Calculated properties

NaTlSe (F-43m) was studied in r2SCAN+rVV10, where its unit cell volume (Z = 4) equals 376.1 Å³ and its volume per atom equals 31.34 Å³.

Sr2Cu2SiGe (P-6m2) was studied in PBEsol, where its volume of the unit cell (6 atoms) equals 134.3 Å³ and its volume per atom equals 22.38 Å³.

Within HSE06+D3(BJ), trigonal VNbS3Te (P3m1, No. 156) is found to have a cell volume (Z = 1) of 113.2 Å³ and a volume per atom of 18.87 Å³.

orthorhombic IrRu2W (Cmcm, No. 63) was studied in MACE-MPA-0 (machine-learned potential), where its unit-cell volume (16 atoms) equals 233.2 Å³ and its volume per atom equals 14.57 Å³.

K5TlBi4S10 (R-3m) was studied in r2SCAN+rVV10, where its unit-cell volume (hexagonal axes) equals 1586 Å³ and its number of formula units Z equals 3.

rhombohedral SiC4 (R3m, No. 160) was studied in PBE, where its volume of the conventional unit cell (hexagonal axes) equals 228.3 Å³ and its number of formula units Z equals 6.

Within r2SCAN, monoclinic Nb2V9 (C2/m, No. 12) is found to have a cell volume V of 312.1 Å³, a number of atoms in the cell of 22 and a volume per atom of 14.19 Å³.

Within r2SCAN+rVV10, Cs3Pb2Br7 (I4/mmm) is found to have a unit cell volume (24 atoms) of 1012 Å³.